Ga2Ag2Se3S (space group No. 5), Se_S defect, Δμ at the growth limit of lowest defect ΔH_f by r2SCAN with HSE06 band edges => E_form (E_F at midgap) -0.03 eV
monoclinic dysprosium oxide (space group No. 12), Dy_i defect, Δμ at the growth limit of lowest defect ΔH_f by r2SCAN with HSE06 band edges (remark: further charges may be stable) => E_form (E_F at midgap) -0.54 eV
TiCuNaS3 (space group No. 62), Mg_Cu defect, Δμ at the growth limit of lowest defect ΔH_f by r2SCAN with HSE06 band edges => E_form (E_F at midgap) 1.04 eV
In3GaP4 (space group P-43m), O on P's site, in the growth that favours it most by r2SCAN with HSE06 band edges => E_form (E_F at midgap) 1.63 eV
PtS (space group P42/m), O on S's site, in the growth that favours it most by r2SCAN with HSE06 band edges => E_form (E_F at midgap) 0.90 eV
15R-silicon carbide, C_Si defect, under growth conditions most conducive to the defect, on the 3a site at (0, 0, 0.27) by r2SCAN with HSE06 band edges => E_form (E_F at midgap) 3.29 eV
SnB2O3F2 (space group No. 157), V_F defect, Δμ at the growth limit of lowest defect ΔH_f by r2SCAN+rVV10 with HSE06 band edges (remark: further charges may be stable) => E_form (E_F at midgap) 0.99 eV
GaHgTlF6 (space group No. 149), Ga_Hg defect, Δμ at the growth limit of lowest defect ΔH_f by r2SCAN with HSE06 band edges (remark: further charges may be stable) => E_form (E_F at midgap) 0.57 eV
AgHg2GaS4 (space group I-42m), Mg on Ga's site, in the growth that favours it most by r2SCAN with HSE06 band edges => E_form (E_F at midgap) 0.68 eV
NbSr2N3 (space group No. 15), V_Nb defect, Δμ at the growth limit of lowest defect ΔH_f by r2SCAN with HSE06 band edges => E_form (E_F at midgap) 3.37 eV
2H-gallium arsenide, V_As defect, Δμ at the growth limit of lowest defect ΔH_f by r2SCAN with HSE06 band edges (remark: further charges may be stable) => E_form (E_F at midgap) 2.71 eV
Ga7AlSb8 (space group F-43m), interstitial Ga, in the growth that favours it most by r2SCAN+rVV10 with HSE06 band edges (remark: further charges may be stable) => E_form (E_F at midgap) 1.67 eV
PbTeO3 (space group P41), Pb vacancy, in the growth that favours it most by r2SCAN with HSE06 band edges (remark: further charges may be stable) => E_form (E_F at midgap) 1.66 eV
chalcopyrite BeSiAs2, Li_Be defect, Δμ at the growth limit of lowest defect ΔH_f by r2SCAN with HSE06 band edges => E_form (E_F at midgap) 0.62 eV
Hf2TeS6 (space group No. 12), V_S defect, Wyckoff position 4i (0.49, 0, 0.74), at the chemical potential limit that most favours the defect by r2SCAN+rVV10 with HSE06 band edges => E_form (E_F at midgap) 1.30 eV
dehydroxylated pyrophyllite (Al2Si4O11) (space group No. 2), P_Si defect, Wyckoff position 2i (0.23, 0.51, 0.7), at the chemical potential limit that most favours the defect by r2SCAN+rVV10 with HSE06 band edges => E_form (E_F at midgap) 1.30 eV
Ga6Ca5O14 (space group No. 36), F_O defect, 8b position, fractional coordinates 0.16, 0.15, 0.91, optimal growth conditions for forming the defect by r2SCAN with HSE06 band edges => E_form (E_F at midgap) -0.27 eV
SnBeP2 (space group No. 122), Al_Be defect, Δμ at the growth limit of lowest defect ΔH_f by r2SCAN with HSE06 band edges => E_form (E_F at midgap) 0.23 eV
SnPtSe (space group No. 29), H_i defect, Δμ at the growth limit of lowest defect ΔH_f by r2SCAN with HSE06 band edges => E_form (E_F at midgap) 1.36 eV
As2Se3 (arsenic triselenide) (space group No. 12), P_Se defect, Wyckoff position 4i (0.27, 0, 0.33), at the chemical potential limit that most favours the defect by r2SCAN+rVV10 with HSE06 band edges => E_form (E_F at midgap) 0.62 eV
BaZn2P2O8 (space group No. 14), O_i defect, Δμ at the growth limit of lowest defect ΔH_f by r2SCAN with HSE06 band edges => E_form (E_F at midgap) 2.82 eV
monoclinic Y2O3 (space group C2/m), Cl on O's site, site 2a at 0 0 0, in the growth that favours it most by r2SCAN with HSE06 band edges => E_form (E_F at midgap) -0.53 eV
BiCuOSe (space group P4/nmm), F on Se's site, in the growth that favours it most by r2SCAN with HSE06 band edges => E_form (E_F at midgap) 1.14 eV
Cu2InAlSe4 (space group I-42m), Nd-on-In substitution, at the allowed chemical potentials that minimize its formation energy by r2SCAN with HSE06 band edges => E_form (E_F at midgap) 1.04 eV
CuLaSe2 (space group No. 14), Mg_La defect, Δμ at the growth limit of lowest defect ΔH_f by r2SCAN with HSE06 band edges (remark: further charges may be stable) => E_form (E_F at midgap) 0.71 eV
wurtz-kesterite ZnAg2SiS4, Ag_Zn defect, Δμ at the growth limit of lowest defect ΔH_f by r2SCAN with HSE06 band edges (remark: further charges may be stable) => E_form (E_F at midgap) -0.16 eV
Bi6ZnO15P2 (space group No. 5), Pb_Bi defect, Wyckoff 4c, x = 0.07, y = 1.01, z = 0.92, in the chemical potential limit that most favors the defect by r2SCAN with HSE06 band edges (remark: further charges may be stable) => E_form (E_F at midgap) 0.22 eV
CdCu2SiTeSe3 (space group No. 8), F_Te defect, Δμ at the growth limit of lowest defect ΔH_f by r2SCAN with HSE06 band edges => E_form (E_F at midgap) 1.39 eV
TmAgSe2 (space group P212121), Mg on Tm's site, in the growth that favours it most by r2SCAN with HSE06 band edges => E_form (E_F at midgap) -0.24 eV